tetragonal CaHCl(001) on hexagonal ZnO(11-20) by r2SCAN+rVV10 with HSE06 band edges → hole barrier from CaHCl into ZnO 0.316 eV, electron barrier from ZnO into CaHCl 2.72 eV
triclinic Te3SeO8(001) on β-ZrMo2O8(001) by r2SCAN+rVV10 with HSE06 band edges → hole barrier from Te3SeO8 into ZrMo2O8 1.09 eV, electron barrier from ZrMo2O8 into Te3SeO8 0.67 eV